Simulation summary

DFT (r2SCAN) predicts that MgTiZnIn (Pmmm, #47) has a n(In 5p) per atom summed over filled states of 3.1 and a centre of gravity of the occupied In 5p states with respect to the Fermi energy of -2.80 eV.

DFT (r2SCAN) predicts that Ag3GeF6 (Pnnm) has an unscreened free-electron (Drude) plasma energy of 2.18 eV, a smallest principal value of unscreened ħω_p of 1.80 eV, a first (lowest) plasmon energy of 1.38 eV, an interband transition threshold of 2.55 eV, a width of the transparency window above the plasmon of 1.18 eV and a solar absorptance at zero transmittance of 79 %.

r2SCAN with spin–orbit coupling predicts that electrons in the conduction band of InSb (remark: The undoped crystal's own electrons and holes change the coefficient by 10 μV/K or more up to 10¹⁸ per cm³ at 600 K and up to 10¹⁹ at 900 K, and the second set's often at heavier doping and lower temperature too. Those values hang on the gap, and on giving electrons and holes the same relaxation time. r2SCAN can close a real gap. HSE06 gives these bands a gap of 0.12 eV) has a peak thermoelectric power factor per relaxation time at 300 K of 0.78 ×10¹⁰ W/(m K² s), a peak thermoelectric power factor per relaxation time at 600 K of 9.4 ×10¹⁰ W/(m K² s) and a peak thermoelectric power factor per relaxation time at 900 K of 30 ×10¹⁰ W/(m K² s).

r2SCAN+rVV10 predicts that Cs₂PIBr₆ (Fm-3m, #225) has a computed fundamental gap including spin–orbit effects of 0.00 eV.

DFT (r2SCAN) predicts that Sr₅MgGa₄ (P4/mmm, #123) has a worst-axis ρ0λ of 21.9 ×10⁻¹⁶ Ω m².

DFT (r2SCAN) gives CoNi₅Ir₂ (Pbam, #55) a worst-axis ρ0λ of 8.16 ×10⁻¹⁶ Ω m² and a transport spin polarisation of 51 %.

DFT (r2SCAN) gives SrPuO₂Cl (P2₁/m, #11) a mean atomic volume of 21.7 Å³ per atom.

DFT (r2SCAN) predicts that BaBiO₂I (Cmcm, #63) has a cv at 298 K of 0.222 J/(g K).

DFT (r2SCAN) gives HfMn₆Ga₆ (Imm2, #44) a bulk modulus B of 93 GPa.

r2SCAN+U+rVV10 gives RbCaCoCl₅ (C2/c, #15) a ⟨V_Bader⟩(Rb) of 28.6 Å³, a ⟨V_Bader⟩(Ca) of 13.1 Å³, a ⟨V_Bader⟩(Co) of 13.1 Å³ and a ⟨V_Bader⟩(Cl) of 35.2 Å³.

DFT (r2SCAN) gives YSe (P63mc) a DOS near EF (about ±0.2 eV) of 1.730 states/eV per atom, an average electron speed at the Fermi level of 1.563 10⁵ m/s and an energy relative to the rock-salt phase of 522.6 meV/atom.

r2SCAN+rVV10 predicts that amorphous Hf64Sc28Zr8 oxynitride with 22% N (remark: a learned potential made the glass) has a mass density (ρ) of 7.96 g/cc.